Calculated properties

Within HSE06, a substitutional Pt impurity at the Al site in aluminium nitride is found to have a (2+/+) CTL above the VBM of 0.59 eV, a (2+/+) CTL below the CBM of 5.01 eV, a (+/0) CTL above the VBM of 1.60 eV, a (+/0) CTL below the CBM of 3.99 eV, a (0/-) CTL above the VBM of 2.83 eV and a (0/-) CTL below the CBM of 2.76 eV.